Crystal, Symmetry, Functional, Result
Sr14Nb6O29, P1, r2SCAN+rVV10, unit cell volume 714.4 Å³; number of atoms in the cell 49
cadmium metaborate, Cccm, DFT (PBEsol), unit cell volume 263.6 Å³; number of formula units Z 4
scheelite-type BaWO4, I41/a, HSE06+D3, unit cell volume 392.9 Å³; number of formula units Z 4; volume per atom 16.37 Å³
Mo1 N2 Pr1, Pnma, DFT (r2SCAN), unit cell volume (Z = 4) 216.5 Å³
Hf1 N3 Ti1 V1, P3m1, PET-OMAD-S (machine-learned potential), unit cell volume (6 atoms) 58.48 Å³; volume per atom 9.747 Å³
TaW2Al6, C222, r2SCAN+rVV10, unit cell volume 279.3 Å³; number of atoms in the cell 18; volume per atom 15.52 Å³
ordered CdS0.5Se0.5, P-4m2, Stillinger-Weber (force field), unit cell volume 104.9 Å³; number of atoms in the cell 4
CsLaTi2Se6, P-6m2, DFT (PBEsol), unit cell volume 239.5 Å³; number of atoms in the cell 10